Simulation summary

r2SCAN+rVV10 shifted to the HSE06 gap gives Rb2NaMgCl5 [Cmc21] a refractive index at long wavelengths of 1.61, an electronic permittivity of 2.58, a refractive index at 589 nm of 1.63, a birefringence at long wavelengths of 0.011, a birefringence at 589 nm of 0.011 and a Abbe number of 50.
r2SCAN meta-GGA gives LiBa2Ag3Bi4 [P4mm] a shear modulus of 16 GPa and a Young's modulus of 44 GPa.
r2SCAN+U+rVV10 predicts that Ca2MnBr6 [C2/m] has an electron mass within layers of 1.3 m_e, an electron density of states mass of 4.4 m_e, an effective density of conduction states at 300 K of 2.4e+20 per cm³, a distance to the next conduction band of its spin of 0.31 eV, a hole mass of 3.0 m_e and a hole mass within layers of 2.0 m_e.
DFT (PBEsol) gives ordered Mg0.25Cd0.25Zn0.5Te [I-4m2] a density of states within about 0.2 eV of the Fermi level of 0.457 states/eV per atom.
PET-MAD-S 1.6 (machine-learned potential) predicts that NbIrSi [F-43m] (on the lattice of NbIrGe) has a lowest optical phonon at the zone centre (negative if imaginary) of 206.7 cm⁻¹.
r2SCAN meta-GGA predicts that Ta2Mo4C3N3 [Pmm2] has a density of 10.93 g/cm³, an energy above competing phases of 12 meV/atom, a cohesive energy of 6.94 eV/atom and a states at Fermi level of 0.13 per eV per atom.
HSE06+SOC gives the InAs1−xPx (x = 0.5625)/InxAl1−xAs (x = 0.375) heterojunction, strained to InP (001) an electron barrier from the first layer into the second of 0.607 eV, a hole barrier from the first layer into the second of 0.107 eV, a theoretical first layer's gap of 0.896 eV and a theoretical second layer's gap of 1.61 eV.
r2SCAN meta-GGA predicts that the (111) surface of YNi2 [Fd-3m] (no spin) (remark: perhaps lowered by a distortion) has a surface energy of 1.57 J/m².
r2SCAN meta-GGA predicts that Ag2Au2Zn5 [C2/m] has a mean Bader basin volume (Ag) of 17.2 Å³, a mean Bader basin volume (Au) of 20.0 Å³ and a mean Bader basin volume (Zn) of 13.7 Å³.
r2SCAN+rVV10 gives Ba2CuO2Br [R-3m] a distance to the next valence band of 0.01 eV.
PET-OMat-S (machine-learned potential) predicts that Ag2CuSiSSe3 [Cm] has a shear modulus (Hill average) of 18.38 GPa, a Young's modulus (Hill average) of 49.76 GPa, a Poisson's ratio (Hill average) of 0.354, a longitudinal speed of sound in a polycrystal of 3.951 km/s, a transverse speed of sound in a polycrystal of 1.880 km/s and an elastic Debye temperature of 221.4 K.
r2SCAN meta-GGA predicts that LaC6N9 [Cmcm] has a static permittivity of 5.6.
r2SCAN+U gives Sr2MnTiO6 [P4/mmm] a hole mass (in the ab plane) of 1.4 m_e and a hole mass (along c) of 4.3 m_e.
DFT (PBEsol) gives a (11-20)-oriented HfV3C4 surface [R-3m] (t_film = 4.5 Å) a work function of 4.15 eV.
HSE06 hybrid DFT gives NaLiTeO4 [I-4] a theoretical band gap of 4.82 eV.
SCAN+rVV10 predicts that a Hf dopant on a Mo site (HfMo) (site 2 of 2) in ordered W0.2Mo0.8Rh [P4/mmm] (25% Hf-doped) has a density of states within about 0.4 eV of the Fermi level of 0.627 states/eV per atom.